Calculated properties

compound & symmetry & theory & result \\
\hline
Nb$_{3}$Rh$_{2}$Ir & P4/mmm & r²SCAN & electrons per atom (filled shells, Nb 4d) 4.1; band centre from the Fermi level (filled shells, Nb 4d) -2.54 eV; electrons per atom (filled shells, Rh 4d) 8.2; band centre from the Fermi level (filled shells, Rh 4d) -2.95 eV; electrons per atom (filled shells, Ir 5d) 7.8; band centre from the Fermi level (filled shells, Ir 5d) -3.30 eV \\
Mg2Rh2Ge & Immm & r²SCAN & electrons per atom (filled shells, Rh 4d) 8.7; band centre from the Fermi level (filled shells, Rh 4d) -2.56 eV; electrons per atom (filled shells, Ge 4s) 1.5; band centre from the Fermi level (filled shells, Ge 4s) -9.36 eV; electrons per atom (filled shells, Ge 4p) 3.0; band centre from the Fermi level (filled shells, Ge 4p) -4.21 eV \\
La$_{2}$PdZn$_{5}$ & Cmcm & r²SCAN & electrons per atom (filled shells, La 5d) 2.7; band centre from the Fermi level (filled shells, La 5d) -2.07 eV; electrons per atom (filled shells, La 4f) 0.2; band centre from the Fermi level (filled shells, La 4f) -1.50 eV; electrons per atom (filled shells, Pd 4d) 9.4; band centre from the Fermi level (filled shells, Pd 4d) -3.09 eV \\
Mg3Ga2 & R-3c & r²SCAN & electrons per atom (filled shells, Ga 4s) 1.5; band centre from the Fermi level (filled shells, Ga 4s) -6.39 eV; electrons per atom (filled shells, Ga 4p) 3.3; band centre from the Fermi level (filled shells, Ga 4p) -2.68 eV \\
CaAuGaAl & C2/m & r²SCAN & electrons per atom (filled shells, Al 3p) 2.5; band centre from the Fermi level (filled shells, Al 3p) -3.02 eV \\
Ba$_{5}$Sn$_{2}$As & I4/mcm & r²SCAN & electrons per atom (filled shells, As 4s) 1.9; band centre from the Fermi level (filled shells, As 4s) -9.95 eV; electrons per atom (filled shells, As 4p) 4.9; band centre from the Fermi level (filled shells, As 4p) -1.94 eV \\
Cu$_{2}$CdSnSe$_{2}$S$_{2}$ & Fmm2 & r²SCAN & electrons per atom (filled shells, Sn 5p) 2.0; electrons per atom (filled shells, Se 4p) 4.8; band centre from the valence band top (filled shells, Se 4p) -3.52 eV; electrons per atom (filled shells, S 3p) 4.9; band centre from the valence band top (filled shells, S 3p) -4.04 eV \\
La$_{2}$TiPd$_{3}$As$_{4}$ & P$\bar{4}$m2 & r²SCAN & electrons per atom (filled shells, Pd 4d) 9.2; band centre from the Fermi level (filled shells, Pd 4d) -3.79 eV; electrons per atom (filled shells, As 4s) 1.6; band centre from the Fermi level (filled shells, As 4s) -11.70 eV; electrons per atom (filled shells, As 4p) 3.6; band centre from the Fermi level (filled shells, As 4p) -3.94 eV \\
CeNiAl & P$\bar{6}$2m & r²SCAN & electrons per atom (filled shells, Ce 5d) 2.7; band centre from the Fermi level (filled shells, Ce 5d) -2.37 eV; electrons per atom (filled shells, Ce 4f) 1.0; band centre from the Fermi level (filled shells, Ce 4f) -0.85 eV; electrons per atom (filled shells, Ni 3d) 8.8; band centre from the Fermi level (filled shells, Ni 3d) -2.26 eV \\
EuCd$_{2}$P$_{2}$ & P$\bar{3}$m1 & r²SCAN & electrons per atom (filled shells, Eu 5d) 1.6; electrons per atom (filled shells, Eu 4f) 6.9; band centre from the Fermi level (filled shells, Eu 4f) -0.42 eV; electrons per atom (filled shells, Cd 4d) 10; band centre from the Fermi level (filled shells, Cd 4d) -9.98 eV; electrons per atom (filled shells, P 3p) 4.4 \\
LaNiRh2 & R-3m & r²SCAN & electrons per atom (filled shells, La 5d) 2.3; band centre from the Fermi level (filled shells, La 5d) -2.57 eV; electrons per atom (filled shells, La 4f) 0.2; band centre from the Fermi level (filled shells, La 4f) -1.73 eV; electrons per atom (filled shells, Ni 3d) 8.8; band centre from the Fermi level (filled shells, Ni 3d) -1.60 eV \\
Sr$_{2}$GeTe$_{4}$ & P2$_{1}$/m & r2SCAN+rVV10 & electrons per atom (filled shells, Ge 4s) 1.4; band centre from the valence band top (filled shells, Ge 4s) -9.62 eV; electrons per atom (filled shells, Ge 4p) 2.5; electrons per atom (filled shells, Te 5s) 1.8; band centre from the valence band top (filled shells, Te 5s) -10.68 eV; electrons per atom (filled shells, Te 5p) 4.8 \\
RbOsTeO6 & P312 & r²SCAN & electrons per atom (filled shells, Rb 4p) 6.0; band centre from the valence band top (filled shells, Rb 4p) -9.19 eV; electrons per atom (filled shells, Os 5d) 5.2; band centre from the valence band top (filled shells, Os 5d) -4.28 eV; electrons per atom (filled shells, Te 5s) 0.8; band centre from the valence band top (filled shells, Te 5s) -10.34 eV \\
WIr$_{2}$Pt$_{4}$ & C2/m & r²SCAN & electrons per atom (filled shells, W 5d) 4.8; band centre from the Fermi level (filled shells, W 5d) -3.83 eV; electrons per atom (filled shells, Ir 5d) 7.9; band centre from the Fermi level (filled shells, Ir 5d) -3.55 eV; electrons per atom (filled shells, Pt 5d) 8.9; band centre from the Fermi level (filled shells, Pt 5d) -3.94 eV \\
V$_{11}$Cr & Cmmm & r²SCAN & electrons per atom (filled shells, V 3d) 4.0; band centre from the Fermi level (filled shells, V 3d) -1.40 eV; electrons per atom (filled shells, Cr 3d) 5.2; band centre from the Fermi level (filled shells, Cr 3d) -1.69 eV \\
RuIr$_{3}$Ga$_{4}$ & I4/mmm & r²SCAN & electrons per atom (filled shells, Ru 4d) 7.5; band centre from the Fermi level (filled shells, Ru 4d) -2.47 eV; electrons per atom (filled shells, Ir 5d) 8.1; band centre from the Fermi level (filled shells, Ir 5d) -3.35 eV; electrons per atom (filled shells, Ga 4s) 1.0; band centre from the Fermi level (filled shells, Ga 4s) -8.35 eV \\
Ta$_{6}$Nb$_{5}$Au & Immm & r²SCAN & electrons per atom (filled shells, Ta 5d) 4.0; band centre from the Fermi level (filled shells, Ta 5d) -1.80 eV; electrons per atom (filled shells, Nb 4d) 4.3; band centre from the Fermi level (filled shells, Nb 4d) -1.79 eV; electrons per atom (filled shells, Au 5d) 9.4; band centre from the Fermi level (filled shells, Au 5d) -5.71 eV \\
Ag$_{3}$AlF$_{6}$ & Fm$\bar{3}$m & r²SCAN & electrons per atom (filled shells, Ag 4d) 10; band centre from the valence band top (filled shells, Ag 4d) -2.02 eV; electrons per atom (filled shells, Al 3p) 0.5; band centre from the valence band top (filled shells, Al 3p) -5.80 eV; electrons per atom (filled shells, F 2p) 5.7; band centre from the valence band top (filled shells, F 2p) -4.67 eV \\
Cr2RuPt9 & P4/mmm & r²SCAN & electrons per atom (filled shells, Cr 3d) 4.9; band centre from the Fermi level (filled shells, Cr 3d) -2.11 eV; electrons per atom (filled shells, Ru 4d) 7.1; band centre from the Fermi level (filled shells, Ru 4d) -2.98 eV; electrons per atom (filled shells, Pt 5d) 8.9; band centre from the Fermi level (filled shells, Pt 5d) -3.70 eV \\
Sr4CaCr2O6S2 & P-4m2 & r²SCAN & electrons per atom (filled shells, Cr 3d) 4.2; band centre from the valence band top (filled shells, Cr 3d) -2.33 eV; electrons per atom (filled shells, O 2p) 5.2; band centre from the valence band top (filled shells, O 2p) -3.48 eV; electrons per atom (filled shells, S 3p) 5.4; band centre from the valence band top (filled shells, S 3p) -2.78 eV \\
Tl$_{3}$Bi$_{3}$PaS$_{8}$ & R$\bar{3}$m & r2SCAN+rVV10 & electrons per atom (filled shells, Tl 6s) 1.9; band centre from the valence band top (filled shells, Tl 6s) -5.57 eV; electrons per atom (filled shells, Tl 6p) 0.9; electrons per atom (filled shells, Bi 6s) 2.0; band centre from the valence band top (filled shells, Bi 6s) -11.28 eV; electrons per atom (filled shells, Bi 6p) 2.1 \\
CsTl$_{2}$LaCl$_{6}$ & R3 & r2SCAN+rVV10 & electrons per atom (filled shells, La 4f) 0.2; band centre from the valence band top (filled shells, La 4f) -1.28 eV; electrons per atom (filled shells, Cl 3p) 5.5; band centre from the valence band top (filled shells, Cl 3p) -1.58 eV \\
Na$_{2}$LiAg$_{3}$Cl$_{6}$ & C2/m & r²SCAN & electrons per atom (filled shells, Ag 4d) 9.9; band centre from the valence band top (filled shells, Ag 4d) -1.56 eV; electrons per atom (filled shells, Cl 3p) 5.7; band centre from the valence band top (filled shells, Cl 3p) -2.60 eV \\
HgZn$_{2}$TeO$_{6}$ & C2/c & r²SCAN & electrons per atom (filled shells, Hg 5d) 9.9; band centre from the valence band top (filled shells, Hg 5d) -5.23 eV; electrons per atom (filled shells, Zn 3d) 9.9; band centre from the valence band top (filled shells, Zn 3d) -4.60 eV; electrons per atom (filled shells, Te 5s) 0.7; band centre from the valence band top (filled shells, Te 5s) -9.95 eV \\
Ca$_{3}$PdPt$_{8}$ & R$\bar{3}$m & r²SCAN & electrons per atom (filled shells, Pd 4d) 9.3; band centre from the Fermi level (filled shells, Pd 4d) -3.15 eV; electrons per atom (filled shells, Pt 5d) 9.1; band centre from the Fermi level (filled shells, Pt 5d) -3.27 eV \\
RbZn$_{2}$(SeO$_{3}$)$_{2}$(OH) & P$\bar{1}$ & r²SCAN & electrons per atom (filled shells, Se 4p) 2.1; band centre from the valence band top (filled shells, Se 4p) -4.63 eV; electrons per atom (filled shells, O 2p) 5.1; band centre from the valence band top (filled shells, O 2p) -2.59 eV \\
CaSeO4·2H2O & C2/c & r2SCAN+rVV10 & electrons per atom (filled shells, H 1s) 0.4; band centre from the valence band top (filled shells, H 1s) -5.97 eV; electrons per atom (filled shells, Se 4p) 1.4; band centre from the valence band top (filled shells, Se 4p) -4.90 eV; electrons per atom (filled shells, O 2p) 5.0; band centre from the valence band top (filled shells, O 2p) -2.10 eV \\
Ti$_{2}$V$_{4}$Si$_{3}$C$_{3}$ & C2/c & r²SCAN & electrons per atom (filled shells, C 2p) 3.3; band centre from the Fermi level (filled shells, C 2p) -4.39 eV \\
Na$_{3}$La$_{3}$ZrTe$_{8}$ & R$\bar{3}$m & r2SCAN+rVV10 & electrons per atom (filled shells, La 5d) 1.8; electrons per atom (filled shells, La 4f) 0.2; band centre from the valence band top (filled shells, La 4f) -0.88 eV; electrons per atom (filled shells, Zr 4d) 2.6; electrons per atom (filled shells, Te 5s) 1.8; band centre from the valence band top (filled shells, Te 5s) -9.96 eV \\
Sc$_{2}$ZnP & Amm2 & r²SCAN & electrons per atom (filled shells, Sc 3d) 2.0; band centre from the Fermi level (filled shells, Sc 3d) -1.78 eV; electrons per atom (filled shells, Zn 3d) 9.9; band centre from the Fermi level (filled shells, Zn 3d) -7.64 eV; electrons per atom (filled shells, P 3p) 4.2; band centre from the Fermi level (filled shells, P 3p) -3.78 eV \\
YPdP & P63/mmc & r²SCAN & electrons per atom (filled shells, Y 4d) 2.0; band centre from the Fermi level (filled shells, Y 4d) -3.39 eV; electrons per atom (filled shells, Pd 4d) 9.3; band centre from the Fermi level (filled shells, Pd 4d) -4.10 eV; electrons per atom (filled shells, P 3p) 3.9; band centre from the Fermi level (filled shells, P 3p) -3.97 eV \\
Pb$_{2}$UO$_{2}$(TeO$_{3}$)$_{3}$ & P2$_{1}$/c & r²SCAN & electrons per atom (filled shells, O 2p) 4.8; band centre from the valence band top (filled shells, O 2p) -2.50 eV \\